Calculated properties

We ran r²SCAN+rVV10 on the 121Sb Mössbauer effect in Ba1 Ga2 Sb2 [Pnma] and found that its mean isomer shift against InSb is 0.31 mm/s. When Ir1 Y1 Zn2 [Pnma] is calculated with r2SCAN meta-GGA, the states at the Fermi level is 0.48 per eV per atom. When As12 Ni16 Y5 Zr3 (10-10) [P-62m] (Ni-terminated, with As beneath) is calculated with r2SCAN meta-GGA, the work function is 3.62 eV. We ran HSE06 hybrid DFT on Ag1 Cu1 In2 S8 Sn2 [Imm2] and found that its computed band gap is 1.38 eV. When LaNiO2(O2) [P-1] is calculated with r²SCAN+U, the elastic constant (C11) is 159 GPa, the elastic constant (C12) is 90.7 GPa, the elastic constant (C13) is 81.8 GPa, the elastic constant (C22) is 194 GPa, the elastic constant (C23) is 75.1 GPa and the elastic constant (C33) is 180 GPa. When Co1 Ge1 Se1 [P21] is calculated with r2SCAN meta-GGA, the energy above hull is 56 meV/atom, the cohesive energy is 3.94 eV/atom and the density is 7.38 g/cm³. When permingeatite (Cu3SbSe4) is calculated with r²SCAN with the coupling to phonons, the Sommerfeld coefficient γ in r2SCAN is 5.44 mJ/(mol K²). We ran r2SCAN meta-GGA on In3 La5 O1 [I4/mcm] and found that its unscreened plasma energy of free electrons is 1.36 eV, its least unscreened plasma energy over polarisations is 1.21 eV, its lowest plasmon is 11.49 eV, its plasmonic quality −ε1/ε2 at 633 nm is 0.13, its sunlight absorbed by an opaque piece is 46 % and its daylight through a 10 nm film is 33 %. We ran the study of adsorption in HSE06 (starting from r²SCAN's structures) on Be1 Cu2 S4 Si1 (102) [I-42m] (slab: large) and found that its adsorption energy of CO by HSE06 is -0.54 eV. We ran r2SCAN meta-GGA on O4 Rb1 [Cmce] and found that its magnetisation is 0.37 T and its spin polarisation at Fermi level is -100 %. We ran r2SCAN meta-GGA on RbCd(CO3)F [P-6c2] and found that its electrons per atom (filled shells, Rb 4p) is 6.0, its band centre from the valence band top (filled shells, Rb 4p) is -8.47 eV, its electrons per atom (filled shells, Cd 4d) is 10, its band centre from the valence band top (filled shells, Cd 4d) is -6.13 eV, its electrons per atom (filled shells, C 2p) is 1.4 and its band centre from the valence band top (filled shells, C 2p) is -5.55 eV. We ran r2SCAN meta-GGA on Al2 Mg1 O16 Si6 [P1] and found that its distance to the next valence band is 0.07 eV.